Simulation summary

When K2RhCl2F4 (I4/mmm) is calculated with DFT-r2SCAN, the local magnetic moment on Rh is 0.60 μB and the local magnetic moment on F is 0.06 μB.
We ran DFT-PBEsol on Ba$_{2}$HFCl$_{2}$ (P$\bar{4}$m2) (remark: without LO-TO splitting) and found that its highest-frequency Γ mode without LO–TO splitting is 835 1/cm.
When the barium palladium phosphide Ba$_{6}$Pd$_{2}$P (Pnnm) is calculated with DFT-r2SCAN, the density of states at the Fermi level is 0.53 per eV per atom.
When B19 VPt (+0.8% uniaxial deformation along [010]) is calculated with MEAM (force field) (remark: without LO-TO splitting), the highest-frequency Γ mode without LO–TO splitting is 367 1/cm.
When the (010) surface of magnesium zinc oxide Mg$_{3}$ZnO$_{4}$ (Cm) (d$_{slab}$ = 4.9 Å) is calculated with DFT-HSE06, the calculated E$_{g}$ (direct) is 3.980 eV.
We ran DFT-r2SCAN on the Sr-Pd-Au-Ga compound Sr$_{2}$Pd$_{3}$AuGa$_{4}$ (P$\bar{4}$m2) and found that its 400–700 nm absorption cross section per volume of a sphere in water in the small-particle limit is 34 μm²/μm³ and its 700–1350 nm absorption cross section per volume of a sphere in water in the small-particle limit is 3.7 μm²/μm³.
We ran Boltzmann equation in r²SCAN, with Hg's mass set to 112.4 on Cu$_{2}$HgGeTe$_{2}$S$_{2}$ (C2) (temperature: 300, mass of: Hg, mass: 112.4) and found that its mean relative phonon linewidth at 300 K (BTE, r2SCAN, one element's mass changed) is 2.85 %, its relative coherence contribution to the lattice thermal conductivity at 300 K (BTE, r2SCAN, one element's mass changed) is 3.93 %, its r2SCAN BTE 4ph share of heat-carrying phonon scattering at T = 300 K with mass substitution on one element is 24.1 % and its phonon MFP at 50% κ$_{L}$ accumulation at 300 K from the r2SCAN BTE with the atomic mass of one element modified is 69.1 nm.
When La$_{2}$SiO$_{5}$ (C2/c) (non-spin-polarized) is calculated with DFT-r2SCAN, the formation energy from the elements is -3.58 eV per atom.